DFT results

TaW3C2N2 in P3m1 / PET-OMAD-S (machine-learned potential) / softest optical mode frequency at q = 0 (negative if unstable) 93.15 cm⁻¹
TaNbRuRh in I-4m2 / r2SCAN meta-GGA / C_abs/V of a small sphere in water (400–700 nm) 8.4 μm²/μm³ / C_abs/V of a small sphere in water (700–1350 nm) 5.8 μm²/μm³
MgVO(AsO4) in P212121, at 600 K / r2SCAN meta-GGA / phononic part of the thermal conductivity 1.3 W/m-K / lattice contribution to thermal conductivity in the isotopically pure limit 1.3 W/m-K / lattice thermal conductivity at a grain size of 100 nm 1.2 W/m-K / lattice contribution to the thermal diffusivity 0.43 mm²/s / constant-volume heat capacity 2.96 MJ/(m³ K) / heat-capacity-weighted anharmonic phonon linewidth as a percentage of frequency 7.9
B6As (boron subarsenide) in R-3m, hydrogen interstitial (H(i)) / r2SCAN with HSE06 band edges / zero-phonon line for hole capture in charge state -1 2.41 eV / Franck–Condon relaxation energy on hole trapping by the -1 charge state 0.13 eV / mean phonon energy Eph for capture of a hole by the -1 charge state 124 meV / classical hole capture barrier (q = -1) 9.94 eV / Eem (radiative h⁺ capture, initial charge -1) 2.28 eV / emission FWHM at room temperature for hole capture in charge state -1 0.30 eV
KBiMnBr6 in P-31c / r2SCAN+U+rVV10 shifted to the HSE06 gap / photon energy at which the direct absorption coefficient reaches 1 μm⁻¹ 4.33 eV / calculated offset of the absorption onset above the band gap 0.02 eV / photon energy at which the direct absorption coefficient reaches 10 μm⁻¹ 4.44 eV / linear absorption coefficient (direct transitions, 589 nm) 0.00 per μm / theoretical maximum power conversion efficiency of a 0.5 μm thick solar cell from direct absorption 0.0 %
MgIn4 in P4/mmm / r2SCAN meta-GGA / average volume of magnesium atoms by Bader partitioning 8.5 Å^3 / average volume of indium atoms by Bader partitioning 28.7 Å^3
MnAlO3 in P-1 / r2SCAN+U / principal component of the electric field gradient at the manganese site -2.30 ×10²¹ V/m² / quadrupole asymmetry parameter for manganese 0.51 / magnitude of the Mn quadrupole coupling constant 18.3 MHz / highest nuclear quadrupole resonance frequency of manganese 5.26 MHz / principal component of the electric field gradient at the aluminum site -0.84 ×10²¹ V/m² / quadrupole asymmetry parameter for aluminum 0.49
Ca3SiO in Pnma / r2SCAN meta-GGA / r2SCAN electron-phonon coupling constant λ at a doping of 0.05 electrons per atom 0.17 / r2SCAN logarithmically averaged phonon energy ħω_log with 0.05 added electrons per atom 19.6 meV / anisotropic Tc at a doping of 0.05 electrons per atom (r2SCAN) 0.0 K / r2SCAN superconducting Tc for n-type doping of 0.05 electrons/atom 0.0 K
YAgSe2 in P2_12_12_1, (011) facet, top layer Ag, then Se, from the bulk band edges / HSE06 hybrid DFT / surface electron affinity χ 3.71 eV
zircon-type lutetium vanadate in I4_1/amd / r2SCAN meta-GGA / one-dimensional √⟨u²⟩ for O at 0 K 6.0 pm / one-dimensional √⟨u²⟩ for O at room temperature 9.3 pm / one-dimensional √⟨u²⟩ for V at 0 K 3.6 pm / one-dimensional √⟨u²⟩ for V at room temperature 6.5 pm / one-dimensional √⟨u²⟩ for Lu at 0 K 3.0 pm / one-dimensional √⟨u²⟩ for Lu at room temperature 6.8 pm
Sr2AlRhO6 in P6_3/mmc / r2SCAN meta-GGA / minimum plasma energy over polarizations 0.64 eV / middle principal plasma frequency normalised by the highest 1 / solar absorptance αs (flat surface) 80 % / T_vis (daylight, 200 nm thick film) 11 % / Q_LSP (−ε′/ε″) at 555 nm 0.00 / reflectivity at 555 nm 9 %
phenacite-type zinc orthogermanate, uniaxial strain ∥ [0001]: -2% / r2SCAN meta-GGA / calculated band gap 2.74 eV; vs measured: unstrained Zn2GeO4 (R-3): band gap 4.68 eV
RbTlMgCl6 in P312 / r2SCAN+rVV10 / centroid of the occupied Cl 3p PDOS (E_VBM = 0) -1.05 eV
Sr2Hf3O8 in C2/m, interstitial Hf, in the growth that favours it most / r2SCAN with HSE06 band edges / formation energy (EF = Eg/2) -1.92 eV
MnAu3Zn5 in P63/mcm / r2SCAN meta-GGA / magnitude of ms(Mn) with SOC 4.06 μ_B
Ag3CuF8 in R-3m / r2SCAN meta-GGA / magnetic moment per atom 0.00 μB/atom